Computed values

1. CsTlHgTe2 in P2/c, no. 13: r2SCAN+rVV10 average Bader volume of Cs 40.5 Å3, average Bader volume of Tl 32.4 Å3, average Bader volume of Hg 28.4 Å3, average Bader volume of Te 46.4 Å3
2. LaMg11Zn in C2/m, no. 12: r2SCAN average Bader volume of La 29.7 Å3, average Bader volume of Mg 15.5 Å3, average Bader volume of Zn 60.9 Å3
3. Y2Ni2GaAl in Pm, no. 6: r2SCAN average Bader volume of Y 15.3 Å3, average Bader volume of Ni 21.3 Å3, average Bader volume of Ga 19.7 Å3, average Bader volume of Al 14.2 Å3
4. BaAg3 in Pmmn, no. 59: r2SCAN average Bader volume of Ba 30.4 Å3, average Bader volume of Ag 26.0 Å3